First-principles data

With HSE06 with spin–orbit coupling, we obtain for electrons in AgScCr2O8 [I-4m2] a S at carrier concentration 1e+18 cm⁻³ and T = 600 K of -620 μV/K, a S at carrier concentration 1e+19 cm⁻³ and T = 600 K of -422 μV/K, a S at carrier concentration 1e+20 cm⁻³ and T = 600 K of -231 μV/K and a S at carrier concentration 1e+21 cm⁻³ and T = 600 K of -88 μV/K.